Computed values

| compound | space group | theory | remark | result |
|---|---|---|---|---|
| TbCuO2 | R-3m | r²SCAN | - | unit-cell volume (hexagonal axes, Z = 3) 186.6 Å³; volume per atom 15.55 Å³ |
| Ga$_{2}$Cu$_{2}$ZrY | P$\bar{6}$m2 | PET-OMat-S (machine-learned potential) | - | unit-cell volume (6 atoms) 108.8 Å³ |
| BiSn$_{2}$SbSe$_{5}$ | Cm | r²SCAN | - | cell volume 528.8 Å³; number of formula units Z 2 |
| Co$_{3}$B$_{2}$ | P4/mbm | r²SCAN | - | conventional cell volume 83.30 Å³; number of atoms in the cell 10 |
| Na$_{2}$Hg$_{2}$GeSn | P$\bar{6}$m2 | SevenNet-l3i5 (machine-learned potential) | doubtful: it relaxed to a cell whose proportions differ from the given one's by over 8% | conventional cell volume 145.6 Å³; number of atoms in the cell 6 |
| Au$_{3}$Ta | P4/mmm | BEEF-vdW | - | cell volume (4 atoms) 72.98 Å³ |
| NiCoMn$_{2}$ | P4/mmm | LDA | - | unit cell volume 43.98 Å³; number of formula units Z 1 |
| KCu3S2 | C2/m | r²SCAN | - | volume of the conventional unit cell (24 atoms) 426.0 Å³ |
| Sn$_{4}$Cu$_{3}$Au | P2/m | SevenNet-l3i5 (machine-learned potential) | - | volume of the conventional unit cell (Z = 1) 163.4 Å³ |
| hcp La | P63/mmc | GGA-PBE | - | unit cell volume 75.89 Å³; number of atoms in the cell 2 |
| Ga$_{2}$Sc$_{6}$C | P4/mmm | r²SCAN | - | unit cell volume (9 atoms) 174.5 Å³; volume per atom 19.39 Å³ |
| Al$_{2}$Mo$_{3}$Nb$_{3}$ | Pmm2 | LDA | - | conventional cell volume (Z = 1) 125.0 Å³; volume per atom 15.62 Å³ |